Simulation summary

## yttrium scandium indium nitride YScIn<sub>2</sub>N<sub>4</sub> (space group R-3m, No. 166)
PET-OMat-S+D3(BJ) (machine-learned potential) results
conventional cell volume (hexagonal axes): 305.3 Å³
number of formula units Z: 3

## LiPtF5 (space group C2/c)
r²SCAN results
conventional cell volume: 374.1 Å³
number of atoms in the cell: 28